Calculated properties

Calculations on monoclinic S$_5$SeSi$_3$ in C2/m, monoclinic with r²SCAN+rVV10 yield a net moment of 0.00 μB/formula unit.
Calculations on RuCo4In3 in P4/mmm with BEEF-vdW (remark: another spin order may be lower) yield a net moment of 4.93 μB/formula unit.
With SCAN, we obtain for orthorhombic CeCuZn in Imm2, orthorhombic (remark: another spin order may be lower) a net moment of 0.67 μB/formula unit.
Calculations on orthorhombic Cs$_2$PdSe$_2$ in Ibam, orthorhombic with r²SCAN+rVV10 yield a net moment of 0.00 μB/formula unit.
Calculations on rhombohedral FGdO with DFT-HSE06 (remark: other calculations of this phase find no net moment) yield a net moment of 7.00 μB/formula unit.
With DFT-PBEsol, we obtain for orthorhombic CdEuGeSe$_4$ in Ama2, orthorhombic (remark: in its own antiferromagnetic order) a net moment of 0.00 μB/formula unit.
Calculations on KLi2Ag3S3 in P6322 with r²SCAN+rVV10 yield a net moment of 0.00 μB/formula unit.
Calculations on tetragonal Cs$_2$F$_5$Ni in P4/mmm, tetragonal with PBEsol+SOC yield a net moment of 0.00 μB/formula unit.
With DFT-r2SCAN, we obtain for cubic CoH$_6$MgY in F-43m, cubic a net moment of 0.00 μB/formula unit.
Calculations on cubic Al$_2$Ir$_4$Sb$_3$Ta$_3$ in P-43m, cubic with r²SCAN+rVV10 yield a net moment of 0.00 μB/formula unit.
Calculations on rhombohedral Se$_6$VZr$_2$ in R-3, rhombohedral with HSE06+D3(BJ) (remark: another spin order may be lower) yield a net moment of 1.00 μB/formula unit.
With DFT-r2SCAN, we obtain for rhombohedral Ba$_2$Cu$_2$O$_6$Pt in R-3m, rhombohedral a net moment of 0.00 μB/formula unit.